Simulation summary

Crystal  Space group  System  Method  Remark  Result
alpha-quartz SiO2  P3221  Mg on Si's site next to S on O's site  r2SCAN  Mg_Si–S_O(+1) may not be converged  metastable (+2/+1) double donor level above the valence band 1.55 eV; metastable (+1/0) donor level above the valence band 1.85 eV
Cs2HgSn3S8  P212121  -  r2SCAN+rVV10  -  cesium 5p occupation number per atom 6.0; occupied Cs 5p band centre relative to the VBM -7.45 eV; mercury 5d occupation number per atom 9.9; occupied Hg 5d band centre relative to the VBM -5.75 eV; tin 5s occupation number per atom 1.2; occupied Sn 5s band centre relative to the VBM -7.99 eV
CdHg3STe3  Amm2  +2% biaxial strain in the (001) plane, other dimensions held  Stillinger-Weber (force field)  -  E_strained − E_unstrained 7.937 meV atom⁻¹; mean in-plane stress (negative in compression) 1.937 GPa
tetragonal Zr₃RuCu₂  No. 123  -  r2SCAN  -  average Zr Bader charge 1.37 e; average Ru Bader charge -1.63 e; average Cu Bader charge -1.24 e